gadolinium orthoniobate (space group No. 15), under uniaxial strain of +1% in the [010] direction
functional: PET-OMat-S (machine-learned potential)
volume: 13.2 Å³/atom

C20H8S2 (space group No. 14), under 1.5 GPa
functional: SCC-DFTB+LJ (tight binding)
remark: doubtful
hole mass (harmonic mean over directions): 6.141 m_e

GaInMgTe2Se2 (space group No. 1)
functional: AMSET (on r²SCAN's bands)
mobility of electrons in the photodiode: 278.1 cm²/(V s)
mobility of holes in the photodiode: 66.2 cm²/(V s)

dirubidium telluride (space group No. 194)
functional: HSE06
calculated band gap: 2.18 eV
measured: Rb2Te (phase not stated): band gap 3.3 eV